BaPtNiAs₂ (No. 119) by SevenNet-0 (machine-learned potential) -> unit cell volume (10 atoms) 217.1 Å³
Ge₅STe₄ (No. 8) by MACE-MPA-0 (machine-learned potential) -> cell volume V 542.9 Å³, number of formula units Z 2, volume per atom 27.14 Å³
Cd₃SnS₂Se₂ (No. 65) by r2SCAN+SOC -> cell volume V (16 atoms) 362.3 Å³
Y₂Pd₄Pt₂B (No. 123) by r2SCAN -> volume of the unit cell 147.2 Å³, number of formula units Z 1, volume per atom 16.35 Å³
ZnY₂Pd₃ (No. 123) by OFR2 -> cell volume (Z = 1) 111.3 Å³, volume per atom 18.55 Å³
BaCu₅S₄ (No. 8) by r2SCAN -> unit cell volume 359.4 Å³, number of formula units Z 2
RbTlCdSe₃ (No. 5) by r2SCAN+rVV10 -> unit-cell volume 3077 Å³, number of atoms in the cell 96
rock-salt SrO (Fm-3m) by PET-OMAD-S (machine-learned potential) -> cell volume (Z = 4) 134.5 Å³
RhBi₃ (No. 62) by r2SCAN+rVV10 -> cell volume V 431.0 Å³, number of atoms in the cell 16, volume per atom 26.94 Å³
MoInO4 (P-3m1) by PBEsol -> cell volume (Z = 2) 215.2 Å³, volume per atom 17.93 Å³
Y₂O₂(C₄O₄) (No. 12) by r2SCAN+rVV10 -> volume of the unit cell (Z = 2) 315.4 Å³, volume per atom 13.14 Å³
Cs₂MnSnCl₆ (No. 127) by r2SCAN+rVV10 -> conventional cell volume 590.6 Å³, number of formula units Z 2
Ra₂HoTaO₆ (No. 225) by r2SCAN -> unit-cell volume 617.6 Å³, number of atoms in the cell 40
Na2Co2O3 (P21/c) by PBE+U -> cell volume V (Z = 2) 183.7 Å³
Sm₄Mo₄O₁₁ (No. 55) by r2SCAN+U -> volume of the unit cell (Z = 4) 1022 Å³
Ta4Nb2C3 (P3m1) by r2SCAN -> unit cell volume (Z = 1) 125.2 Å³
V₁₁S₂₀ (No. 12) by r2SCAN -> unit cell volume 1415 Å³, number of atoms in the cell 62, volume per atom 22.82 Å³
spinel HgAl₂Se₄ by r2SCAN+rVV10 -> unit cell volume 1276 Å³, number of atoms in the cell 56
Nb₂Co (No. 140) by r2SCAN -> volume of the unit cell 184.4 Å³, number of formula units Z 4, volume per atom 15.37 Å³
Zr₄HI₅ (No. 12) by optB86b-vdW -> conventional cell volume 543.4 Å³, number of atoms in the cell 20
MgTa₅Ir₆ (No. 71) by r2SCAN -> volume of the unit cell (Z = 2) 376.3 Å³, volume per atom 15.68 Å³
Na2Sb2(C2O4)F6 (C2/c) by r2SCAN -> cell volume (64 atoms) 888.3 Å³, volume per atom 13.88 Å³
Sn₃Si₃N₈ (No. 9) by PBEsol -> unit cell volume 748.6 Å³, number of atoms in the cell 56
CrIr₂Ge (No. 225) by PBEsol -> volume of the conventional unit cell (16 atoms) 221.8 Å³